DFT results

formula; symmetry; method; remark; result
CuInSnS4; Imma; DFT (r2SCAN); -; volume of the conventional unit cell (28 atoms) 582.5 Å³
PdBiSe; P213; DFT (PBEsol); -; unit cell volume (Z = 4) 265.2 Å³
AgAl3In2Se8; P-4; PET-OMAD-S+D3(BJ) (machine-learned potential); -; "cell volume 340.7 Å³; number of atoms in the cell 14"
Te8O; C2; DFT (PBEsol); -; "cell volume (18 atoms) 522.4 Å³; volume per atom 29.02 Å³"
Rb; Im-3m; DFT (r2SCAN); -; cell volume V (2 atoms) 189.3 Å³
ZrTi2C3; I4/mmm; PET-OMat-S (machine-learned potential); -; "unit-cell volume 135.2 Å³; number of formula units Z 2"
Na2Sb2S3Se; Imm2; PET-OMAD-S (machine-learned potential); -; "cell volume (16 atoms) 357.9 Å³; volume per atom 22.37 Å³"
Co2GaB2; Immm; DFT (r2SCAN); -; "unit cell volume 191.0 Å³; number of formula units Z 4; volume per atom 9.550 Å³"
YCuP; P-6m2; hybrid DFT (HSE06); -; "cell volume V 52.81 Å³; number of formula units Z 1; volume per atom 17.60 Å³"
La2Rh5InSi2; P4/mbm; DFT (r2SCAN); -; "unit-cell volume 357.6 Å³; number of formula units Z 2"
Ni6GeTe2; I4mm; DFT (PBEsol); -; "cell volume 253.2 Å³; number of atoms in the cell 18"
La2Cu4AsP3; Amm2; MACE-MPA-0 (machine-learned potential); -; "cell volume 349.4 Å³; number of atoms in the cell 20"
MnFe5; F-43m; DFT (r2SCAN); -; conventional cell volume (Z = 4) 293.3 Å³
Mg2HfSnO6; P4/mmm; DFT (PBE); -; volume of the conventional unit cell (10 atoms) 134.7 Å³
ZnTiIrGa; F-43m; hybrid DFT (HSE06); -; unit cell volume (Z = 4) 229.6 Å³
ScIn2AlN4; P4mm; DFT (PBE); -; unit cell volume (8 atoms) 93.67 Å³
Fe2Co5Ir; I4/mmm; DFT (r2SCAN); -; "volume of the conventional unit cell (16 atoms) 187.0 Å³; volume per atom 11.69 Å³"
GeBi2Sb2I2; R-3m; rev-vdW-DF2; -; unit cell volume (hexagonal axes, 21 atoms) 704.4 Å³
wurtzite BeO; -; DFT (PBEsol); -; "unit cell volume 27.33 Å³; number of atoms in the cell 4"
Ti2ZnSn; I4/mmm; r2SCAN+D3(BJ); -; "volume of the unit cell 133.4 Å³; number of formula units Z 2"
LiScTe2; R-3m; r2SCAN+rVV10; -; unit-cell volume (hexagonal axes, 12 atoms) 309.1 Å³
Zr2Al4C5; R-3m; DFT (r2SCAN); -; "conventional cell volume (hexagonal axes) 397.0 Å³; number of formula units Z 3"
NiAuIn; P3m1; revPBE; -; "volume of the conventional unit cell 210.2 Å³; number of atoms in the cell 12"
Mg7SeSTe5; Cm; DFT-LDA; -; "unit-cell volume (Z = 2) 829.0 Å³; volume per atom 29.61 Å³"
InGa3P2As2; P1; DFT (PBE); doubtful: the cell isn't fully relaxed; "cell volume 190.5 Å³; number of formula units Z 1"
Cu2Zn4Si2O9; Cmc2_1; DFT (r2SCAN); -; "volume of the conventional unit cell (68 atoms) 882.6 Å³; volume per atom 12.98 Å³"
LaPd5Al4; P4/mmm; HSE03; -; "conventional cell volume (Z = 1) 159.6 Å³; volume per atom 15.96 Å³"
Sc2BiAlO6; R3; MACE-MPA-0 (machine-learned potential); -; unit-cell volume (hexagonal axes, Z = 3) 368.0 Å³
CsAu; Pm-3m; PET-OMat-S (machine-learned potential); -; "unit cell volume 83.67 Å³; number of atoms in the cell 2; volume per atom 41.84 Å³"
ThMnSiN; P4/nmm; DFT (r2SCAN); -; "cell volume 143.7 Å³; number of formula units Z 2"
TlFe3Te3; P6_3/m; DFT (r2SCAN); -; "cell volume 329.0 Å³; number of formula units Z 2; volume per atom 23.50 Å³"
Pb3Sn2SSe4; R3m; DFT (PBEsol); -; cell volume V (hexagonal axes, Z = 3) 808.5 Å³